| Formula | Symmetry | Case | Theory | Remark | Result |
|---|---|---|---|---|---|
| CuPt-ordered InAs0.5P0.5 | #160 | - | r2SCAN+rVV10 | - | in-plane (ab) electron effective mass 0.048 m₀; electron effective mass along the c axis 0.052 m₀ |
| MnTi2GeO6 | #146 | - | r2SCAN+U | without LO-TO splitting | ω_max(Γ) 673 1/cm |
| Na2CaPaF8 | I-4m2 | - | DFT (r2SCAN) | - | average Bader charge of Na 0.91 e; average Bader charge of Ca 1.70 e; average Bader charge of Pa 2.93 e; average Bader charge of F -0.81 e |
| VCo | #221 | - | DFT (r2SCAN) | metallic, and in good metals electrons carry most of the heat | ratio of bulk to shear moduli (K/G) 2.01; longitudinal speed of sound 6.80 km/s; shear wave velocity 3.72 km/s; mean sound velocity vm 4.15 km/s; TD 539 K; minimum lattice thermal conductivity κ_min 1.5 W/m·K |
| K2Pb2SeS2 | #12 | - | r2SCAN+rVV10 | - | main component Vzz of the EFG tensor at K 2.35 ×10²¹ V/m²; K quadrupolar asymmetry parameter ηQ 0.65; absolute value of the nuclear quadrupole coupling constant of potassium 3.43 MHz; position of the highest-frequency peak in the potassium NQR spectrum 1.83 MHz; main component Vzz of the EFG tensor at Pb 28.5 ×10²¹ V/m²; Pb quadrupolar asymmetry parameter ηQ 0.76 |
| Y2Ni5Cu5 | #47 | - | DFT (r2SCAN) | - | average Bader charge of Y 1.75 e; average Bader charge of Ni -0.39 e; average Bader charge of Cu -0.31 e |
| C16H16N2O2Pd | #14 | - | r2SCAN+rVV10 | - | absolute value of the nuclear quadrupole coupling constant of oxygen 6.86 MHz; position of the highest-frequency peak in the oxygen NQR spectrum 2.00 MHz |
| InAlPAs | P-4m2 | neutral Al-on-As antisite, 32-atom cell | hybrid DFT (HSE06) | - | calculated ε(lowest unoccupied) − ε(highest occupied) 0.000 eV |